Simulation summary

AlInMoO6 (P42nm, tetragonal) was studied in r2SCAN, where its in-plane (ab) electron effective mass equals 1.9 m₀ and its electron effective mass me* along the c direction equals 0.74 m₀. Co3CuS8Sn2 (Imm2, orthorhombic) (at 600 K) was studied in r2SCAN (remark: metallic, and in good metals electrons carry most of the heat; the lattice part leaves out scattering by electrons, so may be too high), where its phonon thermal conductivity equals 3.4 W/(m K), its kL (no isotope scattering) equals 3.4 W/(m K), its lattice thermal conductivity of a polycrystal with 100 nm grains equals 2.1 W/(m K), its lattice contribution to the thermal diffusivity equals 1.5 mm²/s, its volumetric heat capacity at constant volume equals 2.26 MJ/(m³ K) and its anharmonic phonon line width in % of frequency (heat-capacity-weighted average) equals 3.2. the (10-10) Al3In2RhY3 surface (P-62m, hexagonal) (18.5 Å film) was studied in PBEsol, where its work function equals 3.6 eV. CuGaTe2(110) with an InGaAs2(100) [zincblende (110)] overlayer was studied in r2SCAN+rVV10 with HSE06 band edges (remark: not checked against measurements), where its valence band step from the substrate to the film equals -0.13 eV and its conduction band step from the substrate to the film equals -0.77 eV. InNb5 (P4/mmm, tetragonal) was studied in r2SCAN, where its unscreened Drude plasma energy equals 4.58 eV, its lowest principal unscreened plasma frequency equals 3.58 eV, its plasmonic figure of merit −ε′/ε″ at 633 nm equals 0.20, its solar absorptance of an opaque sample equals 36 %, its daylight transmittance of a 10 nm film equals 18 % and its average imaginary part of the interband relative permittivity (800–2500 nm) equals 54. An Al_B center in B12CaSn (Fm-3m, cubic) (1 in 48) was studied in HSE06 (remark: doubtful: the cell isn't fully relaxed), where its computed width of the largest electronic gap close to EF equals 0.499 eV and its computed gap between the highest occupied and lowest unoccupied levels equals 0.499 eV. Within r2SCAN, CaPd3Zn2 (P6/mmm, hexagonal) is found to have a partial DOS of Ca 3d states at EF per eV and Ca atom of 0.24, a partial DOS of Pd 4d states at EF per eV and Pd atom of 0.13 and a partial DOS of Zn 3d states at EF per eV and Zn atom of 0.008. Within r2SCAN, Cu4La5Zn (P4/mmm, tetragonal) is found to have a maximum ρλ over the transport axes of 16.8 ×10⁻¹⁶ Ω m². Ba3CrS5 (P63/mcm) was studied in r2SCAN+rVV10, where its plasma energy ħω_p equals 2.64 eV, its r.m.s. Fermi speed equals 10.0 ×10⁵ m/s, its bulk resistivity × electron mean free path equals 70.3 ×10⁻¹⁶ Ω m², its ħω_p,min equals 0.03 eV, its ωp,max equals 4.58 eV and its ρ × λ (best axis) equals 23.4 ×10⁻¹⁶ Ω m². Within r2SCAN, TiPt8 on a ZnS(001) substrate is found to have a γ_int of 1.09 J m⁻². Within r2SCAN, Li2Ti2Ir2GaSi (P-4m2) is found to have a maximum ρλ over the transport axes of 15.6 ×10⁻¹⁶ Ω m² and a spin polarization of the current of -22 %. O5PuTi (C2/m, monoclinic) was studied in HSE06, where its computed Eg (direct) equals 2.61 eV.